monoclinic Sc3AsTe (P21/m) by PET-MAD-S 1.6 (machine-learned potential) → conventional cell volume (10 atoms) 226.0 Å³
cubic MgYScAl (F-43m) by DFT-LDA → unit cell volume 343.3 Å³, number of formula units Z 4
tetragonal Ru5Sn2Si (I4/mmm) by DFT (PBEsol) (remark: doubtful) → cell volume 236.4 Å³, number of formula units Z 2
trigonal TiOTe (P3m1) by DFT (PBEsol) → cell volume V 55.53 Å³, number of formula units Z 1